Simulation summary

Crystal  Space group  Method  Result
CaLaSn₄  #216  HSE06 hybrid DFT  unit cell volume (Z = 4) 690.7 Å³; volume per atom 28.78 Å³
Cu2MoSe4  P-42m  r2SCAN+rVV10  unit cell volume 165.6 Å³; number of atoms in the cell 7
Sc2Ta2Al3  P6/mmm  DFT (PBEsol)  unit cell volume (7 atoms) 124.7 Å³; volume per atom 17.82 Å³
La6GeP2Te3  C2/m  r2SCAN+rVV10  unit cell volume 747.4 Å³; number of atoms in the cell 24
AuBrI₃Sc  #1  r2SCAN+D3(BJ)  unit cell volume 234.2 Å³; number of formula units Z 1; volume per atom 39.03 Å³
CdMg₄O₅  #119  PET-OMat-S (machine-learned potential)  unit cell volume 262.6 Å³; number of formula units Z 2
YInW2N6  P21/c  r2SCAN meta-GGA  unit cell volume (Z = 4) 588.4 Å³
Sr4Ti3O10  I4/mmm  PET-OMat-S (machine-learned potential)  unit cell volume (Z = 2) 440.7 Å³
AgCuLiTaTe₄  #16  DFT-LDA  unit cell volume (Z = 1) 224.9 Å³
S₂Se₄VW₂  #156  r2SCAN+rVV10  unit cell volume (9 atoms) 182.4 Å³
NbSe₄V  #6  r2SCAN+D3(BJ)  unit cell volume 128.8 Å³; number of atoms in the cell 6
AlAs₃Ga₃In₂P₃  #1  DFT-LDA  unit cell volume 270.9 Å³; number of formula units Z 1